First-principles data

r2SCAN gives CaMg2Au in Cmcm, orthorhombic a relative increase in electrical resistivity with temperature at room temperature of 0.36 % per K, a resistivity ρ at T = 77 K of 2.1 μΩ cm, a 8 nm wire resistivity at room temperature along the best of three axes of 23 μΩ cm, a current-weighted electron mean free path at room temperature of 13 nm, a Drude lifetime τD at room temperature of 17 fs and an electronic thermal conductivity LσT at room temperature (Wiedemann–Franz) of 57 W/m-K.